La4Ni3In16 in P4/mmm
functional: r²SCAN
closest Ni–In contact distance: 2.59 angstrom
shortest In–In distance: 2.87 angstrom
closest La–In contact distance: 3.31 angstrom

ordered Ta1.5Nb0.5Mo in P4/mmm
functional: r²SCAN
closest Ta–Mo contact distance: 2.76 angstrom
closest Ta–Nb contact distance: 2.87 angstrom

MgCo4As2 in P4_2/mnm
functional: r²SCAN
closest Co–As contact distance: 2.34 angstrom
closest Mg–As contact distance: 2.79 angstrom

Ac3V2N6 in I4/mmm
functional: r²SCAN
closest V–N contact distance: 1.79 angstrom
closest Ac–N contact distance: 2.71 angstrom